Simulation summary

Crystal & Symmetry & Case & Functional & Remark & Result \\
\hline
NaKRb$_{4}$As$_{2}$ & P$\bar{6}$m2 & in the Rb$_{4}$KNaSb$_{2}$ lattice & DFT (r2SCAN) & - & average nearest-neighbor distance 3.612 Å; average distance from the As site to its 11 nearest neighbors 3.786 Å \\
Sn3S2Se & C2/c & on the lattice of Pb3S2Se & DFT (PBEsol) & - & average nearest-neighbor distance 2.909 Å; average distance from the Sn site to its 6 nearest neighbors 2.987 Å \\
HgCd$_{3}$S$_{2}$Se$_{2}$ & R3m & +2.25% shear deformation between [0001] and [11$\bar{2}$0] & hybrid DFT (HSE06) & - & average nearest-neighbor distance 2.581 Å; minimum first-shell coordination distance d$_{min}$ of Cd 2.550 Å; longest Cd–neighbour distance in the first coordination sphere 2.665 Å \\
Fe2Sb3 & R-3c & +1.5% biaxial strain in the (0001) plane, other dimensions held & DFT (PBEsol) & - & average nearest-neighbor distance 2.526 Å; minimum first-shell coordination distance d$_{min}$ of Fe 2.526 Å; longest Fe–neighbour distance in the first coordination sphere 2.578 Å \\
Cu$_{2}$ThAs$_{2}$ & P$\bar{3}$m1 & in the ThCu$_{2}$P$_{2}$ lattice & DFT (r2SCAN) & - & average nearest-neighbor distance 2.487 Å; average distance from the As site to its 4 nearest neighbors 2.393 Å \\
Y$_{2}$Si$_{2}$O$_{7}$ & P2$_{1}$/m & +6.75% shear deformation between [001] and [010] & DFT (r2SCAN) & - & average nearest-neighbor distance 1.725 Å; minimum first-shell coordination distance d$_{min}$ of O 1.606 Å; longest O–neighbour distance in the first coordination sphere 1.678 Å \\
vacancy-ordered double perovskite Cs2HfBr6 & Fm-3m & on the lattice of Cs2HfCl6 & hybrid DFT (HSE06) & - & average nearest-neighbor distance 2.863 Å; average first-shell bond length around the Br site 2.603 Å \\
Rb$_{2}$SeCl$_{4}$IBr & I4mm & +2.25% shear deformation between [100] and [001] & DFT (r2SCAN) & doubtful: two programs disagree under PBEsol & average nearest-neighbor distance 2.748 Å \\
Zr8Fe3Pt & C222 & +1.2% shear strain between [001] and [010] & DFT (r2SCAN) & - & average nearest-neighbor distance 2.688 Å; minimum first-shell coordination distance d$_{min}$ of Zr 2.629 Å; longest Zr–neighbour distance in the first coordination sphere 2.836 Å \\
beta-MoSi$_{2}$ & - & -1.5% uniaxial deformation along [11$\bar{2}$0], cell otherwise fixed & hybrid DFT (HSE06) & - & average nearest-neighbor distance 2.538 Å; minimum first-shell coordination distance d$_{min}$ of Si 2.533 Å; longest Si–neighbour distance in the first coordination sphere 2.662 Å \\
BiSc$_{2}$SbSe$_{6}$ & Cm & +1.5% shear deformation between [001] and [010] & HSE06+D3 & - & average nearest-neighbor distance 2.701 Å; minimum first-shell coordination distance d$_{min}$ of Sc 2.624 Å; longest Sc–neighbour distance in the first coordination sphere 2.850 Å \\
PbCd2STe2 & P3m1 & (11-20) surface, 9.3 Å film & hybrid DFT (HSE06) & - & average nearest-neighbor distance 2.691 Å; z$_{max}$ − z$_{min}$ of the slab's atomic positions 7.420 Å; min. internuclear distance 2.505 Å \\
AlLuC & Cmcm & in the YAlC lattice & DFT (r2SCAN) & - & average nearest-neighbor distance 2.188 Å; average distance from the Lu site to its 4 nearest neighbors 2.458 Å \\
NiRu$_{2}$ & P$\bar{3}$m1 & under biaxial strain of +2.4% in the (0001) plane, other dimensions fixed & DFT (r2SCAN) & - & average nearest-neighbor distance 2.614 Å; minimum first-shell coordination distance d$_{min}$ of Ru 2.606 Å; longest Ru–neighbour distance in the first coordination sphere 2.706 Å \\
(0001) Sn$_{2}$V surface & P6$_{4}$22 & 12.1 Å thick & DFT (PBEsol) & doubtful & average nearest-neighbor distance 2.797 Å; z$_{max}$ − z$_{min}$ of the slab's atomic positions 10.10 Å; min. internuclear distance 2.721 Å \\